Computed values

C₂H₁₂F₆N₂Si (Pnnm) | r2SCAN+rVV10 | hole mass (along a): 9.9 m_e
CuPdSbSe₃ (P2₁2₁2₁) | DFT-r2SCAN | hole mass (along a): 0.64 m_e | hole mass (along c): 0.82 m_e | hole mass (along b): 1.6 m_e
RaY₂PdO₅ (P4/mbm) | DFT-r2SCAN | hole mass (in the ab plane): 3.6 m_e | hole mass (along c): 2.8 m_e
W₃Te₂Se₄ (P-6m2) | r2SCAN+rVV10 | hole mass (in the ab plane): 0.59 m_e
Cu₂CoCl₄ (I-42m) | r2SCAN+U | hole mass (in the ab plane): 6.8 m_e | hole mass (along c): 28 m_e
C₈H₁₄CaCl₂N₆O₄ (P-1) | r2SCAN+rVV10 | hole mass (at 19° from [1−11]): 26 m_e | hole mass (at 23° from [1−1−1]): 44 m_e
SrO2 (C2/c) | DFT-r2SCAN | hole mass (at 29° from a): 1.7 m_e | hole mass (along b): 8.8 m_e | hole mass (at 29° from the normal to the ab plane): 8.9 m_e
C₃H₁₆As₂N₂O₈ (C2/c) | r2SCAN+rVV10 | hole mass (at 17° from c): 25 m_e | hole mass (along b): 43 m_e